First-principles data

tetragonal Mg5Sc3 [#139] / MS2 / volume of the conventional unit cell 362.9 Å³ / number of atoms in the cell 16
hexagonal ordered GaTe0.5S0.5 [#186] / r2SCAN+D3(BJ) / volume of the conventional unit cell (8 atoms) 206.7 Å³ / volume per atom 25.84 Å³
MgCd2Te3 [Imm2] / SevenNet-l3i5 (machine-learned potential) / volume of the conventional unit cell 428.7 Å³ / number of atoms in the cell 12
rhombohedral CsMg2Cd2P3 [#166] / DFT (r2SCAN) / volume of the conventional unit cell (hexagonal axes, Z = 3) 612.6 Å³